Simulation summary

r²SCAN+rVV10 gives melt-quenched amorphous SiO₂–B₂O₃–Na₂O (67.5 mol% SiO₂, 17.9 mol% B₂O₃, 14.6 mol% Na₂O) (remark: a learned potential made the glass) an electronic dielectric constant of 2.20 and a static relative permittivity of 5.02.